{"formula": "scandium ruthenium boride ScRu3B2", "sg": "P6/mmm", "xc": "DFT (r2SCAN)", "total spin moment per formula unit [μB]": 0.00}
{"formula": "molybdenum digermanide", "sg": "C2/m", "xc": "DFT (LDA)", "total spin moment per formula unit [μB]": 0.00}
{"formula": "actinium palladium silicide AcPdSi", "sg": "P63/mmc", "xc": "DFT (r2SCAN)", "total spin moment per formula unit [μB]": 0.00}
{"formula": "Th2Te3Se3", "sg": "Pm", "xc": "DFT (r2SCAN)", "total spin moment per formula unit [μB]": 0.00}